Calculated properties

Within r2SCAN, SrMg16Al12 [R3m] is found to have an electronic density of states at the Fermi level N(E$_{F}$) of 0.31 per eV per atom.
monoclinic Mo$_{2}$P [P2$_{1}$/m] was studied in r2SCAN, where its elastic constant C$_{44}$ equals 136 GPa, its elastic constant C$_{55}$ equals 154 GPa, its elastic constant C$_{66}$ equals 119 GPa, its elastic constant C$_{15}$ equals -38.7 GPa, its elastic constant C$_{25}$ equals -21.1 GPa and its elastic constant C$_{35}$ equals 34.5 GPa.
orthorhombic ScPdP [Pnma] was studied in r2SCAN, where its L* value equals 77, its a* value equals -2, its b* coordinate in CIELAB colour space equals 4 and its C*$_{ab}$ equals 4.
amorphous Si0.8Al0.2O1.38N0.35 on monolayer MoS2 was studied in dielectric-dependent PBE0 (remark: a learned potential made the glass; this method failed its lab check), where its calculated band gap of the dielectric equals 7.480 eV.
orthorhombic NbWMo$_{4}$ [Cmm2] was studied in MACE-MPA-0 (machine-learned potential), where its mean atomic volume equals 16 Å³/atom.
NbPd2Cu [I4/mmm] was studied in r2SCAN, where its Nb magnetic moment equals 0.10 μB.
Within PET-OMAD-S (machine-learned potential), tetragonal AgCu$_{8}$ [I4/mmm] ((001) biaxial strain, ε = +1.6%) is found to have a minimum optical phonon frequency ω$_{min}$ at the Γ point (imaginary modes negative) of 63.37 cm-1.
rucklidgeite (PbBi$_{2}$Te$_{4}$) was studied in HSE06+SOC, where its undoped Seebeck coefficient α at 300 K (scattering rate ∝ DOS) equals -206 μV/K, its undoped Seebeck coefficient α at 600 K (scattering rate ∝ DOS) equals -110 μV/K and its undoped Seebeck coefficient α at 900 K (scattering rate ∝ DOS) equals -78 μV/K.
Ni(100) (Fm-3m) with a SiO$_{2}$(001) (P4$_{1}$2$_{1}$2) overlayer was studied in r2SCAN+rVV10 (remark: this method missed its lab check), where its bulk static ε$_{zz}$ of the film material (z along the film normal) equals 3.85 and its optical dielectric constant of the film's bulk crystal along the film normal equals 2.24.
Within r2SCAN, monoclinic La$_{3}$Y$_{3}$InGa$_{2}$Ge$_{3}$ [C2] is found to have a mean atomic volume of 26 Å³/atom.
BaCoTaO5 [C2/c] was studied in r2SCAN+U, where its energy above the ground-state hull equals 82 meV/atom, its ρ equals 6.58 g cm⁻³ and its ΔE$_{f}$ with SOC equals -2.636 eV per atom.
tetragonal Mg$_{2}$SiSe$_{4}$ [I-42m] was studied in r2SCAN+rVV10, where its specific heat capacity at constant volume c$_{V}$ (T = 298 K) equals 0.401 J g⁻¹ K⁻¹.